tetragonal Ge1 In2 S1 (space group I-42d), (110) facet by the study of adsorption in HSE06+D4 (starting from r2SCAN's structures) → adsorption energy of carbon from HSE06 with the D4 dispersion correction 3.96 eV